DFT results

Compound & Space group & Method & Remark & Magnetic moment per formula unit [μB] \\
\hline
yttrium aluminum titanium oxide Y$_7$Al$_{24}$TiO$_{48}$ & #5 & r²SCAN & the magnetic order is undecided & 1.00 \\